Simulation summary

PBEsol predicts that trigonal Gd3Te2Se (space group P-3m1) (remark: not the ground state) has a net magnetic moment of 20.41 μB/formula unit.

r2SCAN gives trigonal MoCrAl2Ge2 (space group P3112) a net magnetic moment of 2.00 μB/formula unit.

HSE06 predicts that tetragonal NaBC2O6 (space group I-42d) has a net magnetic moment of 0.00 μB/formula unit.

r2SCAN+D4 gives monoclinic AlTa9Se19 (space group Cm) (remark: the magnetic order is undecided) a net magnetic moment of 0.00 μB/formula unit.

r2SCAN predicts that orthorhombic LaNi5Sb3 (space group Pnma) has a net magnetic moment of 0.00 μB/formula unit.

r2SCAN gives orthorhombic BaNiPuS3 (space group Cmcm) a net magnetic moment of 4.00 μB/formula unit.

r2SCAN+rVV10 gives monoclinic TmWO3(PO4) (space group P21/c) (remark: 4f moments left out) a net magnetic moment of 0.00 μB/formula unit.

r2SCAN predicts that TiCo2H6 (space group Immm) has a net magnetic moment of 0.00 μB/formula unit.